Simulation summary

Calculations on Ru₂HfAl [P4/mmm, #123] with DFT-r2SCAN yield a V_zz(Ru) of -2.14 ×10²¹ V/m², a Ru quadrupolar asymmetry parameter η_Q of 0.00, a magnitude of the Ru quadrupole coupling constant of 23.8 MHz, a Ru NQR frequency ν_NQR (highest line) of 7.15 MHz, a V_zz(Hf) of -0.82 ×10²¹ V/m² and a Hf quadrupolar asymmetry parameter η_Q of 0.00.